HSE06, on the structure from r2SCAN, of the electrons alone, at long wavelengths predicts that RbO3 (space group P21/c) has a birefringence of 0.242 and a n of 1.526.

r2SCAN, of the electrons alone, at long wavelengths gives TiZr2O6 (space group No. 136) a birefringence of 0.138 and a n of 2.311.